DFT results

We ran GGA-PBEsol on ordered Sn₀.₅Ge₀.₅As (space group I4̄2d) and found that its unit-cell volume (16 atoms) is 381.2 Å³. We ran GGA-PBEsol on Hf₂CGe (space group Imm2) and found that its unit-cell volume is 119.7 Å³ and its number of formula units Z is 2. We ran MACE-MPA-0 (machine-learned potential) on the hafnium nickel antimonide HfNi₂Sb (space group P6₃/mmc) and found that its unit-cell volume is 127.1 Å³ and its number of formula units Z is 2. When ordered Al₀.₈₇₅In₀.₁₂₅P₀.₃₇₅As₀.₂₅Sb₀.₃₇₅ (space group Pm) is calculated with PET-OMAD-S (machine-learned potential), the unit-cell volume is 394.1 Å³ and the number of atoms in the cell is 16. We ran TM on the scandium indium aluminum nitride Sc₂InAlN₄ (space group Cmmm) and found that its unit-cell volume is 176.0 Å³ and its number of formula units Z is 2. When 3R-moly disulfide is calculated with SevenNet-l3i5+D3(BJ) (machine-learned potential), the unit-cell volume (hexagonal axes) is 156.1 Å³ and the number of atoms in the cell is 9. When Ti15RuS32 (space group R-3m) is calculated with r²SCANh, the unit-cell volume (hexagonal axes, 144 atoms) is 2795 Å³. We ran r²SCAN on Ba2PdSb (space group Fm-3m) and found that its unit-cell volume is 541.8 Å³ and its number of formula units Z is 4. When the barium zirconium tin oxide BaZrSnO₅ (space group I4̄m2) is calculated with r²SCAN, the unit-cell volume (Z = 20) is 2269 Å³. We ran PET-OMat-S+D3(BJ) (machine-learned potential) on Mg2Ge2P3Sb (space group C2) and found that its unit-cell volume is 379.0 Å³, its number of formula units Z is 2 and its volume per atom is 23.69 Å³. When N₁₆PoS₁₅F₄₈ (space group Cm) is calculated with HSE06+D3, the unit-cell volume (Z = 2) is 2571 Å³. We ran GGA-PBE on the titanium vanadium oxide TiV₃O₈ (space group P2/m) and found that its unit-cell volume is 122.3 Å³, its number of atoms in the cell is 12 and its volume per atom is 10.19 Å³. We ran SevenNet-l3i5 (machine-learned potential) on MnCoAgSn (space group F-43m) and found that its unit-cell volume is 257.3 Å³ and its number of formula units Z is 4. We ran r²SCAN on zinc nickel cyanide (ZnNi(CN)₄) (space group P4₂/mcm) and found that its unit-cell volume is 355.2 Å³ and its number of formula units Z is 2. When Sr2HgSn (space group Fm-3m) is calculated with GGA-PBEsol, the unit-cell volume is 500.1 Å³ and the number of atoms in the cell is 16. When Y₂C₃N₆ (space group C2/m) is calculated with HSE06, the unit-cell volume (Z = 2) is 280.4 Å³. When ordered MgS₀.₈Se₀.₂ (space group I4̄m2) is calculated with GGA-PBEsol, the unit-cell volume (20 atoms) is 464.3 Å³. We ran PET-MAD-S 1.6 (machine-learned potential) on the cesium bismuth hydride CsBiH (space group C2/m) and found that its unit-cell volume is 454.5 Å³, its number of atoms in the cell is 12 and its volume per atom is 37.88 Å³. When B2 AuLu (space group Pm-3m) is calculated with GGA-PBEsol, the unit-cell volume (Z = 1) is 42.09 Å³ and the volume per atom is 21.04 Å³. We ran rMS-RPBEl on LaCr₂Si₂C (space group P4/mmm) and found that its unit-cell volume is 86.67 Å³ and its number of atoms in the cell is 6. We ran HSE06 on the rhodium gallium phosphide Rh₅GaP (space group P4/mmm) and found that its unit-cell volume is 96.22 Å³ and its number of atoms in the cell is 7. When the barium copper titanium selenide BaCu₂TiSe₄ (space group Pma2) is calculated with HSEsol, the unit-cell volume (Z = 2) is 417.0 Å³ and the volume per atom is 26.06 Å³. We ran SCAN+rVV10 on the rubidium telluride RbTe (space group Pbam) and found that its unit-cell volume (8 atoms) is 310.8 Å³. When GeSi5 (space group P3m1) is calculated with PET-OMat-S (machine-learned potential), the unit-cell volume is 125.3 Å³ and the number of atoms in the cell is 6. We ran HSE06 on intermetallic NiCuAl₂ (space group I4̄m2) and found that its unit-cell volume (8 atoms) is 100.5 Å³ and its volume per atom is 12.56 Å³. We ran GGA-PBEsol on the calcium strontium oxide Ca₄SrO₅ (space group I4/m) and found that its unit-cell volume is 284.1 Å³ and its number of formula units Z is 2. We ran PET-OMat-S (machine-learned potential) on the iron cobalt nickel boride FeCoNi₂B₄ (space group Pm) and found that its unit-cell volume is 63.24 Å³ and its number of formula units Z is 1. We ran r²SCAN on the magnesium gallium antimonide Mg₁₄GaSb (space group P6̄m2) and found that its unit-cell volume is 352.5 Å³ and its number of atoms in the cell is 16. When LaScO3 (space group P3m1) is calculated with SCAN, the unit-cell volume (5 atoms) is 69.33 Å³ and the volume per atom is 13.87 Å³. We ran r²SCAN on intermetallic Ni₈Pt₆Cu (space group P1̄) and found that its unit-cell volume (15 atoms) is 190.8 Å³. When TlGa3Al2P6 (space group P3m1) is calculated with GGA-PBEsol, the unit-cell volume is 255.1 Å³ and the number of atoms in the cell is 12. We ran SevenNet-l3i5 (machine-learned potential) on divanadium pentoxide (V₂O₅) (space group I4/mmm) and found that its unit-cell volume is 226.3 Å³, its number of formula units Z is 2 and its volume per atom is 16.16 Å³.